DFT results

HSE06 gives ScBi$_{2}$SeS$_{3}$Cl (Cm) a unit cell volume (Z = 2) of 406.2 Å³ and a volume per atom of 25.39 Å³.
r²SCAN gives Zn$_{3}$Al$_{2}$O$_{6}$ (R3m) a unit cell volume (hexagonal axes) of 344.6 Å³ and a number of atoms in the cell of 33.
r2SCAN-L gives inverse Heusler Fe$_{2}$NiSi a unit cell volume of 178.6 Å³, a number of atoms in the cell of 16 and a volume per atom of 11.16 Å³.
r²SCAN gives RuZrNbN$_{2}$ (R3m) a unit cell volume (hexagonal axes) of 187.0 Å³, a number of formula units Z of 3 and a volume per atom of 12.47 Å³.
SCAN gives ZnAl$_{3}$ (P$\bar{6}$m2) a unit cell volume of 63.08 Å³ and a number of atoms in the cell of 4.
HSE06 predicts that Ta$_{5}$WRu$_{6}$ (Immm) has a unit cell volume of 371.0 Å³, a number of atoms in the cell of 24 and a volume per atom of 15.46 Å³.
PBE gives W$_{2}$MoGe$_{3}$Si$_{3}$ (Cm) a unit cell volume (Z = 2) of 261.6 Å³ and a volume per atom of 14.54 Å³.
r²SCAN predicts that Pb$_{2}$HgS$_{2}$Se (P1) has a unit cell volume of 164.9 Å³ and a number of formula units Z of 1.